{"compound": "SrHgCd", "space_group": "P-6m2", "method": "r2SCAN", "E_above_hull [meV atom⁻¹]": 8, "cohesion energy [eV per atom]": 1.58, "total DOS at the Fermi energy [per eV per atom]": 0.62, "band-structure Sommerfeld coefficient γ_band [mJ/(mol K²)]": 4.41, "mass per unit volume [g/cc]": 7.65, "energy of formation including the spin-orbit interaction [eV per atom]": -0.513}
{"compound": "La2N3V", "space_group": "No. 71", "method": "r2SCAN", "E_above_hull [meV atom⁻¹]": 62, "cohesion energy [eV per atom]": 5.93, "total DOS at the Fermi energy [per eV per atom]": 0.14, "band-structure Sommerfeld coefficient γ_band [mJ/(mol K²)]": 1.98, "mass per unit volume [g/cc]": 6.71}